First-principles data

| Compound | Symmetry | Case | Theory | Remark | Result |
|---|---|---|---|---|---|
| monoclinic BaW2TeO9 | P2_1 | substitutional antimony impurity at the tellurium site, growth conditions giving the lowest defect formation energy | r²SCAN with HSE06 band edges | further charges may be stable | defect formation energy with E_F halfway between the VBM and CBM 0.92 eV |
| rhombohedral NaErS2 | R-3m | evaluated at temperature T = 600 K | DFT-r2SCAN | - | phonon frequency below which 50% of the heat is carried 67 cm^-1; phonon frequency below which 90% of the heat is carried 126 cm^-1 |
| BaAg2Ge2 | I4/mmm | - | DFT-r2SCAN | - | superconducting gap Δ 0.026 meV; London penetration length 45 nm; coherence length 4700 nm; Sommerfeld constant γ including the electron-phonon factor (1 + λ) 5.7 mJ/(K² mol of formula units); DOS at E_F summed over both spin channels 0.35 per eV per atom; plasma energy ħω_p 5.2 eV |
| (110)-oriented tetragonal Ga2SiS surface | I-42d | - | r²SCAN+rVV10 | - | surface EA (semi-local DFT) 3.81 eV; surface ionization energy (IE) calculated with a semilocal XC functional 5.45 eV |
| Nb3Pt2 | I4/mmm | - | DFT-r2SCAN | - | mean atomic volume 16.6 Å³ per atom |
| (010)-oriented orthorhombic GdNiAl2 surface | Cmcm | terminated by Gd over 2 Al | DFT-r2SCAN | - | surface energy γ 1.32 J/m2 |
| tetragonal SrAuSi3 | I4mm | - | PBEsol with spin–orbit coupling | - | plasma energy ħω_p 4.9 eV; v_F,rms 0.83 ×10⁶ m/s; DOS at E_F summed over both spin channels 0.26 per eV per atom; electron-phonon coupling strength 0.43; λ_tr 0.46; phonon energy at 50% of the integrated transport EPC strength λ_tr 18 meV |
| TaO2(110) on ZnSiAs2(100) | - | - | r²SCAN+rVV10 | - | minimum interfacial distance 1.67 Å; dipole-induced potential shift at the interface -0.39 eV |